{"compound": "Sn3GeO8", "space_group": "Immm", "system": "Ge vacancy, in the growth that favours it most", "method": "r2SCAN with HSE06 band edges", "remark": "further charges may be stable", "formation energy with Fermi level in mid gap [eV]": 8.61}
{"compound": "K4TlInCl6", "space_group": "C2/m", "method": "DFT-r2SCAN", "computed band gap [eV]": 3.7}
{"compound": "Fm-3m Pt(111) on top of P21/c La2SiO5(10-1)", "method": "r2SCAN+rVV10 with HSE06 band edges", "remark": "this method failed a lab check: a barrier's change between two metals on one substrate", "electron barrier [eV]": 3.40, "hole barrier [eV]": 2.84}
{"compound": "Sr2Te5F2", "space_group": "Cmcm", "method": "r2SCAN, from the optical spectrum", "plasma energy of the free electrons [eV]": 7.00}
{"compound": "monoclinic InSe", "system": "Cl_Se center, in the growth that favours it most", "method": "r2SCAN+rVV10 with HSE06 band edges", "formation energy with Fermi level in mid gap [eV]": 0.29}
{"compound": "Ag2PbPdBr8", "space_group": "P2/m", "method": "r2SCAN+rVV10", "volume [Å³/atom]": 28}
{"compound": "ordered Si1.5Ge0.5C3", "space_group": "Cm", "method": "PET-MAD-S 1.6 (machine-learned potential)", "remark": "without LO-TO splitting", "top optical phonon [cm-1]": 981}
{"compound": "SrMg4Au2", "space_group": "P42/mnm", "method": "DFT-r2SCAN", "elastic constant (C11) [GPa]": 71.9, "elastic constant (C12) [GPa]": 36.9, "elastic constant (C13) [GPa]": 47.5, "elastic constant (C33) [GPa]": 80.3, "elastic constant (C44) [GPa]": 36.9, "elastic constant (C66) [GPa]": 25.9}